{"formula": "InAlBSb3", "sg": "Cm", "xc": "PBEsol", "cell volume [Å³]": 317.1, "number of formula units Z": 2}
{"formula": "InAlO₃", "sg": "R3m", "xc": "PBEsol", "cell volume V (hexagonal axes, Z = 3) [Å³]": 166.0, "volume per atom [Å³]": 11.07}
{"formula": "NaTe", "sg": "P6₃/mmc", "xc": "r2SCAN", "unit cell volume [Å³]": 129.2, "number of atoms in the cell": 4}
{"formula": "NiPdO₃", "sg": "C2/c", "xc": "r2SCAN+U", "conventional cell volume (Z = 8) [Å³]": 450.0}
{"formula": "CoCuSn₃", "sg": "P6₃mc", "xc": "r2SCAN", "volume of the unit cell [Å³]": 193.2, "number of formula units Z": 2}
{"formula": "LaSbFe₂O₆", "sg": "R3", "xc": "PBEsol", "volume of the unit cell (hexagonal axes) [Å³]": 342.2, "number of formula units Z": 3, "volume per atom [Å³]": 11.41}
{"formula": "SrMgIn2Al", "sg": "I-4m2", "xc": "PBEsol", "conventional cell volume (10 atoms) [Å³]": 256.4, "volume per atom [Å³]": 25.64}
{"formula": "Cu₂NpIrO₈", "sg": "Cmmm", "xc": "r2SCAN+U", "unit cell volume (Z = 2) [Å³]": 283.9}